Simulation summary

| Formula | Symmetry | Functional | Result |
|---|---|---|---|
| hexagonal Na$_3$Sr$_3$AsSb$_2$ | P$\bar{6}$2m | DFT-r2SCAN | cell volume V (9 atoms) 274.7 Å³; volume per atom 30.52 Å³ |
| tetragonal VNi$_{15}$Al$_4$ | P4/mmm | DFT-r2SCAN | cell volume V (20 atoms) 218.4 Å³ |